First-principles data

When NiGe(BO3)2 in No. 148 is calculated with r2SCAN+U, quasi-harmonic to first order, at constant pressure, the C_p(300 K) from r2SCAN+U is 150 J/(mol K).
When MnSO4 in Cmcm is calculated with r2SCAN+U, quasi-harmonic to first order, at constant pressure, the C_p(300 K) from r2SCAN+U is 100.2 J/(mol K). Measurements on it find a heat capacity of 100 J/(mol K) (orthorhombic, 298 K).